{"compound": "Cd4ZnSeTe4", "space_group": "No. 8", "system": "neutral vacant Te site (Va_Te) (site 3 of 4), 30-atom cell, from the pure elements", "method": "HSE06 hybrid DFT", "remark": "doubtful: it includes the strain energy of another functional's geometry", "defect formation enthalpy ΔH_f [eV]": 2.7}
{"compound": "hafnium germanide HfGe", "space_group": "No. 225", "system": "neutral vacant Ge site (Va_Ge), 32-atom cell, Ge-rich", "method": "DFT (PBEsol)", "defect formation enthalpy ΔH_f [eV]": 2.6}